Computed values

Compound & Symmetry & System & Theory & Hole mass (harmonic mean over directions) [m_e] & experiment \\
\hline
zinc-blende InP & #216 & +1.2% axial strain in the [110] direction & PBE+D3 & 0.117 & unstrained InP (F-43m): hole mass = 0.6 m_e (300 K) \\